First-principles data

r2SCAN run on YZn₂Sn (P4/mmm) finished: D(EF) = 0.28 per eV per atom
r2SCAN run on Ti₂MnCu (P4/mmm) finished: D(EF) = 1.16 per eV per atom